Compound	Space group	Method	Result
bismuth sulfoiodide	Pnma, #62	DFT-PBE	cell volume V 421.6 Å³; number of atoms in the cell 12
PbCa2NP	P4/mmm	DFT-r2SCAN	unit cell volume (Z = 1) 108.8 Å³